First-principles data

Q: What does r²SCAN give for CrB-type GaLa in Cmcm?
A: The unit-cell volume (8 atoms) is 224.3 Å³.

Task: estimate the r²SCAN result for Mo7N24 in Im-3m.
Answer: volume of the unit cell (62 atoms) 1101 Å³ and volume per atom 17.76 Å³

Task: estimate the r²SCAN+rVV10 result for LaSc2NbS6 in Cmcm.
Answer: volume of the unit cell (120 atoms) 2724 Å³

Task: estimate the PBEsol result for TiNbCu4Al2 in P4/mmm.
Answer: cell volume (Z = 2) 216.1 Å³

Q: What does PBE give for ordered Ge0.75Si0.25 in P-3m1?
A: The unit cell volume is 183.6 Å³ and the number of atoms in the cell is 8.

Q: What does AM05 give for Ge8LiMg3 in R-3m?
A: The volume of the conventional unit cell (hexagonal axes) is 737.0 Å³ and the number of atoms in the cell is 36.

Q: What does PBEsol give for Co3Ga4Mn in P4/mmm?
A: The cell volume V (Z = 1) is 94.20 Å³ and the volume per atom is 11.78 Å³.

Q: What does N12 give for magnesium selenide in R3m?
A: The volume of the unit cell (hexagonal axes) is 616.0 Å³ and the number of atoms in the cell is 24.